Calculations on hexagonal MoRu₃ (P6₃/mmc) with MACE-MPA-0 (machine-learned potential) yield a unit cell volume (Z = 2) of 115.7 Å³.

Calculations on tetragonal Ta₃Mo₅ (I4/mmm) with r²SCAN yield a unit cell volume of 262.2 Å³ and a number of formula units Z of 2.

With r2SCAN+rVV10, we obtain for Li2Cd3GeTe3Se2S (P1) a unit cell volume (12 atoms) of 324.4 Å³.

Calculations on La2PtAl6 (P-3m1) with r²SCAN yield a unit cell volume (9 atoms) of 185.5 Å³.

With GGA-PBEsol, we obtain for CoNiCu (I4mm) a unit cell volume of 64.20 Å³ and a number of formula units Z of 2.

Calculations on monoclinic Mn₂FeGaAl₂ (C2/m) with r²SCAN yield a unit cell volume (12 atoms) of 163.4 Å³.

Calculations on rhombohedral thallium(I) hexafluoroantimonate (R3̄) with r2SCAN+rVV10 yield a unit cell volume (hexagonal axes, 24 atoms) of 368.4 Å³.

Calculations on rock-salt rubidium iodide (Fm3̄m) with GGA-PBEsol yield a unit cell volume (8 atoms) of 387.7 Å³.

With r²SCAN, we obtain for trigonal HgPt₂Se₃ (P3̄m1) a unit cell volume of 258.2 Å³, a number of atoms in the cell of 12 and a volume per atom of 21.52 Å³.

With GGA-PBEsol, we obtain for cubic ScCo₄Au (F4̄3m) a unit cell volume of 307.7 Å³ and a number of formula units Z of 4.

Calculations on cubic Nb₆CoCu (Pm3̄) with MACE-MPA-0 (machine-learned potential) yield a unit cell volume of 132.1 Å³ and a number of formula units Z of 1.

Calculations on PtSi (P213) with GGA-PBE yield a unit cell volume of 122.1 Å³ and a number of formula units Z of 4.

With MACE-MPA-0+D3(BJ) (machine-learned potential), we obtain for cubic barium metastannate a unit cell volume of 71.86 Å³, a number of formula units Z of 1 and a volume per atom of 14.37 Å³.

Calculations on orthorhombic TaPd₅ (Cmmm) with r2SCAN+D3(BJ)+SOC yield a unit cell volume (12 atoms) of 178.9 Å³.

With BEEF-vdW, we obtain for CrCu3 (Pm-3m) (remark: not the ground state) a unit cell volume (Z = 1) of 53.49 Å³.

Calculations on tetragonal magnesium monosulfide (P4₂/mnm) with optB88-vdW yield a unit cell volume (8 atoms) of 195.0 Å³ and a volume per atom of 24.38 Å³.

Calculations on orthorhombic Na₂PbI₄ (Cmmm) with r2SCAN+rVV10 yield a unit cell volume of 523.3 Å³, a number of formula units Z of 2 and a volume per atom of 37.38 Å³.

Calculations on tetragonal Zn₄CdS₃Se₂ (I4mm) with vdW-DF-cx yield a unit cell volume of 376.5 Å³, a number of atoms in the cell of 20 and a volume per atom of 18.83 Å³.

With r²SCAN, we obtain for tetragonal Tl₂MnSnTe₄ (I4̄2m) a unit cell volume of 533.9 Å³ and a number of formula units Z of 2.

With rev-vdW-DF2, we obtain for hexagonal ReAsF (P6̄m2) a unit cell volume of 89.66 Å³ and a number of atoms in the cell of 6.

Calculations on rhombohedral SnPS₃ (R3̄) with r2SCAN+rVV10 yield a unit cell volume (hexagonal axes, 30 atoms) of 719.4 Å³.

Calculations on GaSbBP3 (P3m1) with GGA-PBEsol yield a unit cell volume of 115.4 Å³ and a number of atoms in the cell of 6.

With GGA-PBEsol, we obtain for Nb3Ir3SnGeSi2 (Pm) a unit cell volume of 170.5 Å³ and a number of atoms in the cell of 10.

With GGA-PBEsol, we obtain for Co2Ni3Cu (P-3m1) a unit cell volume (Z = 2) of 126.4 Å³.

With r²SCAN, we obtain for Ti2Nb3MoC6 (C2/m) a unit cell volume (Z = 2) of 257.3 Å³.

Calculations on orthorhombic Hg₂AgSb (Amm2) with GGA-PBEsol yield a unit cell volume of 216.2 Å³ and a number of atoms in the cell of 8.

Calculations on orthorhombic Ba₂Zn₄Bi₃P (C222) with r²SCAN yield a unit cell volume (20 atoms) of 527.4 Å³ and a volume per atom of 26.37 Å³.

With PET-OMAD-S (machine-learned potential), we obtain for orthorhombic Al₂TaC₂ (Imm2) a unit cell volume of 117.9 Å³ and a number of formula units Z of 2.

With r²SCAN, we obtain for CsFeMoO5 (Pnna) a unit cell volume of 698.2 Å³ and a number of formula units Z of 4.

Calculations on tetragonal Ta₃Cr (P4/mmm) with GGA-PBEsol yield a unit cell volume (4 atoms) of 64.46 Å³.

Calculations on Cu4TiTe4 (I-42m) with r²SCAN yield a unit cell volume of 427.9 Å³ and a number of formula units Z of 2.

With r²SCAN, we obtain for monoclinic In₄N₃P (Cm) a unit cell volume of 285.9 Å³, a number of formula units Z of 2 and a volume per atom of 17.87 Å³.